Simulation summary

r2SCAN predicts that Ti3Mn2FeN in F-43m has a crystal density of 6.15 g/cm^3, a cohesive energy (E_coh) of 4.94 eV per atom and a DOS at the Fermi level of 0.64 per eV per atom.
HSE06 gives cesium lithium palladium fluoride (Cs₂LiPdF₆) in C2/m a largest unsigned sphere-projected magnetic moment among palladium sites of 0.60 μB.
r2SCAN predicts that Ti4InC2Te in P-6m2 has an unscreened intraband plasma energy of 2.91 eV, a lowest bare plasma energy over all polarisations of 1.64 eV, an energy of the lowest plasmon mode of 16.49 eV, a solar absorptance of an opaque sample of 47 %, a T_vis of a 10 nm film of 29 % and an energy width ΔE of the hyperbolic window of 0.00 eV.
r2SCAN gives Sr₂Au₃In₄Ga intermetallic in P-4m2 an abs(CQ) for Ga of 23.0 MHz and a highest Ga NQR frequency of 11.5 MHz.
MACE-MPA-0 (machine-learned potential) gives ZnTiTa intermetallic in P4/nmm a minimum optical phonon frequency ω_min at the Γ point (imaginary modes negative) of 77.61 cm⁻¹.
r2SCAN-L gives AlB₃N₃As in P-6m2 a 589 nm reflectivity of 26.53 %, a n(589 nm) of 3.042, an optical extinction coefficient at a wavelength of 589 nm of 0.474, a n(193 nm) of 2.438 and an optical extinction coefficient at a wavelength of 193 nm of 1.898.
PBEsol predicts that Li2CdSnS4 in I-42m has a minimum optical phonon frequency ω_min at the Γ point (imaginary modes negative) of 69.88 cm⁻¹, an average ε∞ of 5.298 and a mean long-wavelength refractive index of 2.302.
r2SCAN gives BaCu₂Ga₂ intermetallic in C2/c a resistivity–mean free path product along the worst axis of 39.6 ×10⁻¹⁶ Ω m².
r2SCAN gives calcium nickel platinum carbide (Ca₃Ni₆PtC₂) in R-3m an E_form of -0.31 eV per atom.
PBEsol predicts that B1 ZrC has a bulk modulus B0 of 237 GPa. Measurements on it find a bulk modulus of 223 GPa (rock salt, single crystal, from measured single-crystal elastic constants).
SevenNet-0 (machine-learned potential) predicts that HfAuCuIn in F-43m has a minimum optical phonon frequency ω_min at the Γ point (imaginary modes negative) of 82.62 cm⁻¹.
PBEsol predicts that BeCdHg3S5 in R3m has a c44 of 16.69 GPa, a Voigt-Reuss-Hill Poisson ratio ν_VRH of 0.385, a polycrystalline longitudinal elastic wave velocity vl of 3.613 km s⁻¹, a transverse acoustic velocity vT in polycrystalline form of 1.563 km s⁻¹ and a θD from elastic constants of 185.2 K.
r2SCAN gives SrLaAu in Cmcm an electronic density of states N(EF) with SO coupling of 0.91 per eV per atom.
r2SCAN predicts that HfPd₄Al₃ intermetallic in R-3m has an ε′(633 nm) of -1.2 and an ε″(633 nm) of 18.
r2SCAN gives lanthanum palladium platinum arsenide (La₂PdPt₄As₃) in P-4m2 a calculated Eg (with SOC) of 0.00 eV.
r2SCAN+U gives ZnMnGeO₄ in Pnma a Zn root mean square displacement (1D RMSD) at 0 K of 0.044 angstrom, a Mn root mean square displacement (1D RMSD) at 0 K of 0.044 angstrom, a Ge root mean square displacement (1D RMSD) at 0 K of 0.036 angstrom and an O root mean square displacement (1D RMSD) at 0 K of 0.057 angstrom.